Ca3Sn2O7 (space group Cmc21)
functional: r2SCAN
ρ_calc: 4.99 g/cm^3
E_compound − E_competing phases: 25 meV atom⁻¹
cohesion energy: 5.33 eV per atom

Cs5Eu2F13 (space group C2/m)
functional: r2SCAN
nearest-neighbour bond length d(Eu–F): 2.17 angstrom
nearest-neighbour bond length d(Cs–F): 2.90 angstrom

MnAsTe2 (space group P-3m1), 3 + 3 superlattice
functional: PET-OMat-S (machine-learned potential)
V/N: 25 Å³ per atom

C2H7NaO4S2 (space group Pna21)
functional: HSE06
calculated electronic band gap: 5.8 eV